Ba0.5Sr0.5ZrO3/strontium zirconate heterojunction, (001) orientation, at the in-plane lattice constant of Ba0.5Sr0.5HfO3; a dielectric-dependent hybrid+SOC; VBM of Ba0.5Sr0.5ZrO3 relative to SrZrO3: 0.0854 eV; calculated band gap E_g of Ba0.5Sr0.5ZrO3: 5.49 eV; calculated band gap E_g of SrZrO3: 5.91 eV